Calculated properties

DFT (r2SCAN) run on LuCo2Ge2 (space group I4/mmm) finished: mean Bader basin volume (Lu) = 14.4 Å³, mean Bader basin volume (Co) = 13.3 Å³, mean Bader basin volume (Ge) = 17.4 Å³
DFT (LDA) run on rhombohedral lanthanum aluminium oxide finished: mean electron effective mass = 0.74 m_e
DFT (r2SCAN) run on MgIr2Ga (space group Fm-3m) finished: reflectance (450 nm) = 45 %, reflectance (550 nm) = 45 %, reflectance (633 nm) = 42 %, reflectance (650 nm) = 41 %
r2SCAN+rVV10 run on ZrTiTe4 (space group C2/m, monoclinic) finished: shear modulus = 19.8 GPa, Young's modulus = 48.3 GPa, Poisson ratio = 0.22, density = 6.17 g/cm³, hydrostatic bulk modulus = 26.4 GPa, universal anisotropy index = 1.2
r2SCAN shifted to the HSE06 gap run on MgHgS2 (space group Cm) finished: calculated onset above band gap = 0.08 eV, onset of direct absorption at 10 per μm = 2.97 eV, direct absorption at 589 nm = 0.93 per μm, efficiency of an ideal solar cell 0.5 μm thick by direct absorption = 19.7 %
DFT-PBEsol run on Sc4Co2PdZn (space group R-3m, rhombohedral), ferromagnetic order finished: density of states within about 0.4 eV of the Fermi level = 0.679 states/eV per atom, largest spin moment on one atom = 0.011 μB, spin polarisation near the Fermi level = 0.79 %
r2SCAN+SOC run on silver chromium diselenide (AgCrSe2) (space group R-3m, rhombohedral) finished: orbital moments (spins along a, Se) = 0.002 μB
HSE06+BSE run on Mg3CdO4 (space group Pmmm, orthorhombic), using the Mg3ZnO4 cell parameters finished: binding energy of the lowest direct exciton = 0.591 eV, refractive index at 589 nm with excitons = 1.901